According to r²SCAN, Au2BiInSn (space group P3m1, #156) has a unit cell volume of 281.8 Å³ and a number of atoms in the cell of 10.
According to r²SCAN, HfIrZn (space group Pnma) has a unit cell volume (Z = 4) of 200.9 Å³.
At the r²SCAN level, HO3RbSe (space group P-1, #2) shows a volume of the unit cell (Z = 2) of 188.8 Å³.
At the vdW-DF3-opt2 level, NaInO2 (sodium indate) (space group R-3m, #166) shows a conventional cell volume (hexagonal axes, 12 atoms) of 150.0 Å³.
At the LAK level, GaIn3N4 (space group P-43m, #215) shows a unit-cell volume (8 atoms) of 120.1 Å³ and a volume per atom of 15.02 Å³.
At the r²SCAN level, Nb2AsSe2 (space group P63/mmc) shows a unit cell volume (10 atoms) of 205.3 Å³.
According to SevenNet-0 (machine-learned potential), As4Ga5Sb (space group R3m, #160) has a unit cell volume (hexagonal axes) of 747.0 Å³ and a number of atoms in the cell of 30.
According to PET-MAD-S 1.6 (machine-learned potential), PtRh2Zn (space group Cmmm, #65) has a unit cell volume (8 atoms) of 111.8 Å³.
At the r2SCAN+rVV10 level, Ga4GeS4 (space group I-4, #82) shows a unit cell volume of 392.2 Å³ and a number of formula units Z of 2.
At the HSE06 level, layered perovskite F4MgRb2 shows a unit cell volume of 231.7 Å³ and a number of atoms in the cell of 14.
At the rigid-ion Morse (force field) level, delafossite CuAlO2 (space group R-3m) shows a unit-cell volume (hexagonal axes) of 118.1 Å³, a number of atoms in the cell of 12 and a volume per atom of 9.840 Å³.
At the r2SCAN+U level, F4LiTi (space group I41/a, #88) shows a volume of the unit cell of 238.3 Å³ and a number of formula units Z of 4.
According to PBE, Ba2O6TeZn (space group Fm-3m, #225) has a unit cell volume of 581.8 Å³, a number of formula units Z of 4 and a volume per atom of 14.54 Å³.
At the r2SCAN+rVV10 level, Bi5In7Sn (space group Cm, #8) shows a unit cell volume of 770.1 Å³ and a number of formula units Z of 2.
According to r²SCAN, ReB3 (rhenium triboride) (space group P63/mmc, #194) has a unit cell volume of 66.08 Å³, a number of atoms in the cell of 8 and a volume per atom of 8.260 Å³.
According to r²SCAN, O4PtTi (space group Imma, #74) has a unit-cell volume (Z = 4) of 308.4 Å³.